DFT results

crystal	symmetry	theory	volume of the conventional unit cell (hexagonal axes, 60 atoms) [Å³]
CsMgH₃	R-3m	DFT-r2SCAN	969.6